Simulation summary

## R-3m PtCoO2(0001) on R3m InGaZnO4(11-20)
r²SCAN+rVV10 results
smallest cross-interface atomic separation: 2.03 Å
dipole-induced potential shift at the interface: 0.57 eV

## Fm-3m Pt(111) on Pnma MgB4(100)
r²SCAN+rVV10 results
smallest cross-interface atomic separation: 2.15 Å
dipole-induced potential shift at the interface: 1.73 eV

## I4/mmm Mn3Ga(001) on P-3m1 Er2O2Se(01-11)
r²SCAN+rVV10 results
smallest cross-interface atomic separation: 2.07 Å
dipole-induced potential shift at the interface: 0.99 eV

## I4/mcm Pt3Ge(101) on R-3 NaBiO3(0001)
r²SCAN+rVV10 results
smallest cross-interface atomic separation: 1.82 Å
dipole-induced potential shift at the interface: 1.51 eV

## Fm-3m TiN(100) on an Immm CsO(011) substrate
r²SCAN+rVV10 results
smallest cross-interface atomic separation: 3.44 Å
dipole-induced potential shift at the interface: 1.18 eV

## P41212 SiO2(100) on a Fd-3m Si(111) substrate, lattice match 2
r²SCAN+rVV10 results
smallest cross-interface atomic separation: 1.66 Å

## Fd-3m ZnAl2O4(111) on P63mc GaN(11-20)
r²SCAN+rVV10 results
smallest cross-interface atomic separation: 1.78 Å

## I41md NbP(001) on an I4/m Ta4N5(001) substrate
r²SCAN+rVV10 results
smallest cross-interface atomic separation: 2.26 Å

## I4/mmm ZrH2(101) on a Fd-3m Ge(100) substrate
r²SCAN+rVV10 results
smallest cross-interface atomic separation: 2.40 Å
dipole-induced potential shift at the interface: -0.48 eV

## I41md TaP(001) on a Fd-3m TiW(100) [bcc (100)] substrate
r²SCAN+rVV10 results
smallest cross-interface atomic separation: 2.72 Å

## Fm-3m TaN(100) on an Ia-3 Lu2O3(100) substrate
r²SCAN+rVV10 results
smallest cross-interface atomic separation: 1.88 Å
dipole-induced potential shift at the interface: 1.11 eV

## Fm-3m TbAs(100) on a P-3m1 CaMg2Bi2(0001) substrate
r²SCAN+rVV10 results
smallest cross-interface atomic separation: 2.63 Å
dipole-induced potential shift at the interface: 0.138 eV